According to r2SCAN, MgSiO₃ [P6₃/mmc] has a conventional cell volume (10 atoms) of 92.80 Å³. According to r2SCAN, La6CO2N2 [C2/m] has a cell volume (Z = 2) of 443.5 Å³ and a volume per atom of 20.16 Å³. According to vdW-DF-cx, TaFe₂ [P6₃/mmc] has a volume of the conventional unit cell of 148.4 Å³ and a number of formula units Z of 4. At the MS1 level, Zr2Ta3Nb3O12 [P1] shows a unit-cell volume of 281.7 Å³ and a number of formula units Z of 1. At the r2SCAN level, Na₃LiBr₄ [Pm3̄m] shows a cell volume of 201.2 Å³ and a number of formula units Z of 1. At the MACE-MPA-0 (machine-learned potential) level, YNi₂B₂C [I4/mmm] shows a volume of the unit cell of 130.1 Å³, a number of formula units Z of 2 and a volume per atom of 10.84 Å³. According to r2SCAN, BaFe₄As₁₂ [Im3̄] has a unit-cell volume (34 atoms) of 591.9 Å³. According to PBEsol, BaCdS2O8 [R-3] has a unit cell volume (hexagonal axes, 36 atoms) of 481.9 Å³. At the EAM (force field) level, Co₃Ni [P2/m] shows a unit cell volume of 89.55 Å³ and a number of formula units Z of 2. At the r2SCAN level, LiAuO₂ [I4₁22] shows a unit cell volume (16 atoms) of 188.2 Å³. At the PET-OMat-S+D3(BJ) (machine-learned potential) level, Al₄PAs₃ [Cm] shows a unit-cell volume of 353.7 Å³, a number of formula units Z of 2 and a volume per atom of 22.11 Å³. At the PET-OMat-S (machine-learned potential) level, Nb₃Pd₂ [I4/mmm] shows a conventional cell volume (Z = 2) of 169.1 Å³ and a volume per atom of 16.91 Å³. At the r2SCAN level, Ni₄Al₅Si [P3m1] shows a unit cell volume of 132.1 Å³ and a number of atoms in the cell of 10. According to WC, AlAsS₂ [P2/c] has a unit-cell volume of 153.1 Å³ and a number of atoms in the cell of 8. According to MACE-MPA-0 (machine-learned potential), PdSeS [P2₁3] has a unit cell volume (Z = 4) of 228.0 Å³. At the r2SCAN level, BeZnPb₂SbPAs₂ [P1] shows a cell volume (8 atoms) of 205.6 Å³.